[r2SCAN meta-GGA] a-GeO₂, Ir_Ge defect, avg. over sites (remark: the same calculation in HSE06 failed its lab check; a learned potential made the glass): trap level Et − Ev (0/+1) = 1.49 eV, trap level Et − Ev (-1/0) = 2.99 eV, trap level Et − Ev (-2/-1) = 3.69 eV
[r2SCAN+rVV10 with HSE06 band edges] ordered Mg₀.₂₅Hg₀.₇₅Te (P-43m), v_Mg defect (remark: further charges may be stable): trap level Et − Ev (0/+2) = 0.10 eV, trap depth Ec − Et (0/+2) = 0.67 eV, trap level Et − Ev (-2/0) = 0.28 eV, trap depth Ec − Et (-2/0) = 0.49 eV
[r2SCAN+rVV10 with HSE06 band edges] TlLuTe2 (R-3m), F on Te's site: trap level Et − Ev (0/+1) = 0.53 eV, trap depth Ec − Et (0/+1) = 0.43 eV
[DD-RSH-CAM] Lu₃B₅O₁₂ (Pmna), v_O defect, Wyckoff position 4h (0, 0.24, 0.07) (remark: further charges may be stable): trap level Et − Ev (0/+2) = 5.53 eV, trap depth Ec − Et (0/+2) = 3.46 eV